DFT results

* Ca2Zn2Bi3 (P-1), neutral vacant Bi site (Va_Bi) (next to 3 Ca and 4 Zn), supercell size: 28 atoms: r2SCAN density of electronic states g(E) within roughly 0.4 eV on either side of the Fermi level 0.248 states/eV per atom
* Ba2GdPaO6 (Fm-3m): r2SCAN formation energy relative to the convex hull 44 meV atom⁻¹, atomisation energy per atom 6.71 eV/atom, D_calc 7.24 g cm⁻³, ΔE_f with SOC -3.569 eV/atom
* KAgO (I4/mmm), Cd substitutional on Ag (Cd_Ag), in the growth limit that most favours this defect: r2SCAN with HSE06 band edges formation energy (charge +1, Fermi level at VBM) -0.38 eV, formation energy (charge 0, Fermi level at VBM) 1.62 eV, formation energy (charge -1, Fermi level at VBM) 4.31 eV
* RaAu2F12 (P-4m2): r2SCAN+rVV10 average Bader charge of Ra 1.81 e, average Bader charge of Au 2.18 e, average Bader charge of F -0.52 e
* CaYbNBr (R3m): r2SCAN formation energy relative to the convex hull 32 meV atom⁻¹, atomisation energy per atom 4.21 eV/atom, D_calc 6.41 g cm⁻³, ΔE_f with SOC -1.648 eV/atom
* Zr6RuIn2 (P-62m): r2SCAN maximum ρλ over the transport axes 25.8 ×10⁻¹⁶ Ω m², degree of transport spin polarisation 18 %
* pseudobrookite Sc2TiO5, at a temperature of 300 K: r2SCAN median phonon MFP for thermal transport 40 nm, thermal-conductivity-weighted median phonon group velocity 4.2 km s⁻¹, median lifetime of heat-carrying phonons 7.2 ps
* Ca2IrZnC (P4/mmm): PET-OMat-S (machine-learned potential) shear modulus (VRH average) 40.80 GPa, VRH-averaged elastic modulus E 103.1 GPa, elastic modulus C11 126.3 GPa, elastic modulus C12 6.80 GPa, elastic modulus C13 28.30 GPa, elastic modulus C33 366.3 GPa
* YScAs (P4/nmm): r2SCAN incompressibility 83 GPa
* MgZn2SSe2 (I-4m2): HSE06 calculated E_gap 3.06 eV
* rhombohedral AlF3 (0001)/hexagonal GaS (0001) interface: r2SCAN+rVV10 work of separation 0.15 J m⁻², minimum distance across the interface d_min 3.01 Å, interfacial dipole energy 0.02 eV
* ZrRh2IrB (P4/mmm): r2SCAN imaginary dielectric function ε_2 (interband only) at 3 eV 32, imaginary dielectric function ε_2 (interband only) at 5 eV 11
* C11H17NO3S (P-1): r2SCAN with spin–orbit coupling hole-band spin splitting 0.00 meV, valence-band spin-splitting coefficient α 0.00 eV Å, spin-orbit-induced spin splitting in the conduction band 0.00 meV, conduction band spin splitting parameter α_c 0.00 eV Å
* BeZnCdTe3 (Cc): LDA hole effective mass (harmonic mean over directions) 0.276 m0
* KBC (P63/mmc): r2SCAN hole effective mass (harmonic mean over directions) 0.530 m0, median energy of optical transitions 2.671 eV
* TiCrPt6 (P4/mmm): r2SCAN L* value 82, CIE 1976 a* coordinate 0.00, b* (CIELAB color) -3, chroma (C*_ab) 3